Simulation summary

At the MACE-MPA-0 (machine-learned potential) level, Rh2CuAl4 [R-3m] shows a unit cell volume (hexagonal axes) of 308.6 Å³ and a number of atoms in the cell of 21.
At the r2SCAN+rVV10 level, CsSrYBr6 [P-31c] shows a unit cell volume of 747.2 Å³, a number of atoms in the cell of 18 and a volume per atom of 41.51 Å³.
At the r²SCAN level, Ag4Au11Ni [I4/mmm] shows a unit cell volume of 544.6 Å³, a number of formula units Z of 2 and a volume per atom of 17.02 Å³.
According to HSE, CdPb3S2Se2 [R3m] has a unit cell volume (hexagonal axes) of 629.9 Å³ and a number of atoms in the cell of 24.
According to r2SCAN+rVV10, BiSc2Se5 [C2/c] has a unit cell volume (Z = 16) of 3361 Å³.
At the PET-MAD-S 1.6+D3(BJ) (machine-learned potential) level, CO2 [Pnma] shows a unit cell volume (Z = 4) of 170.5 Å³.
According to r²SCAN, GeNi5Pt3Si7 [Pm] has a unit cell volume of 213.2 Å³, a number of formula units Z of 1 and a volume per atom of 13.33 Å³.
At the GGA-PBEsol level, O3Sc2 [P-421c] shows a unit cell volume of 283.5 Å³ and a number of formula units Z of 4.
At the GGA-PBEsol level, B2 MgAg [Pm-3m] shows a unit cell volume of 35.31 Å³, a number of formula units Z of 1 and a volume per atom of 17.65 Å³.
According to r2SCAN+SOC, AsBaSb [Amm2] has a unit cell volume (Z = 4) of 393.0 Å³ and a volume per atom of 32.75 Å³.
According to PET-MAD-S 1.6+D3(BJ) (machine-learned potential), ZrSiO4 [I41/amd] has a unit cell volume of 260.9 Å³, a number of formula units Z of 4 and a volume per atom of 10.87 Å³.
At the mBEEF level, Ca2InNPt [P4/mmm] shows a unit cell volume of 104.4 Å³ and a number of formula units Z of 1.
According to r²SCAN, Al2MgO6Sn [R3] has a unit cell volume (hexagonal axes, 30 atoms) of 291.0 Å³ and a volume per atom of 9.700 Å³.
According to r²SCAN, Ca2GeO4 [P-3m1] has a unit cell volume (14 atoms) of 204.3 Å³ and a volume per atom of 14.59 Å³.
At the GGA-PBEsol level, Zr4GeC2S [P-6m2] shows a unit cell volume of 124.8 Å³ and a number of atoms in the cell of 8.
At the r²SCAN level, Si4CSn3 [Pmm2] shows a unit cell volume of 175.7 Å³, a number of atoms in the cell of 8 and a volume per atom of 21.96 Å³.
At the r²SCAN level, In3Zr [I4/mmm] shows a unit cell volume (Z = 2) of 179.0 Å³.
At the OFR2 level, YAlC [Cmcm] shows a unit cell volume of 193.6 Å³ and a number of formula units Z of 4.
At the r2SCAN+SOC level, AlCu2Ta [P4mm] shows a unit cell volume of 55.36 Å³ and a number of atoms in the cell of 4.
According to r²SCAN, H4Ni4Sc [I4/m] has a unit cell volume (18 atoms) of 137.5 Å³.
According to r²SCAN, NpF3 [P63/mmc] has a unit cell volume of 105.9 Å³ and a number of formula units Z of 2.
According to r²SCAN, CaMg4Pt2Sr [Amm2] has a unit cell volume of 380.5 Å³ and a number of formula units Z of 2.
At the r²SCAN level, Be3Ir5Si2 [P212121] shows a unit cell volume (Z = 4) of 486.8 Å³.
According to r²SCAN, TcAlSi [P4/nmm] has a unit cell volume of 80.34 Å³ and a number of atoms in the cell of 6.